Simulation summary

SnNiDy (Pnma, #62) was studied in r²SCAN, where its mass per unit volume equals 9.38 g/cm3, its decomposition energy ΔE_d (compound minus competing phases) equals -43 meV per atom and its density of states at the Fermi level equals 0.53 per eV per atom.
Ta8Hf (I4/mmm, #139) was studied in r²SCAN, where its mass per unit volume equals 16.25 g/cm3, its cohesive energy E_c equals 7.73 eV atom⁻¹ and its density of states at the Fermi level equals 1.50 per eV per atom.
Within r²SCAN, IrBa2H5 (P4/nmm, #129) is found to have a mass per unit volume of 5.98 g/cm3, a decomposition energy ΔE_d (compound minus competing phases) of 1 meV per atom and a cohesive energy E_c of 3.53 eV atom⁻¹.
Within r²SCAN, RhHf (Pm-3m, #221) is found to have a mass per unit volume of 13.56 g/cm3, a decomposition energy ΔE_d (compound minus competing phases) of 71 meV per atom, a cohesive energy E_c of 6.78 eV atom⁻¹ and a density of states at the Fermi level of 0.86 per eV per atom.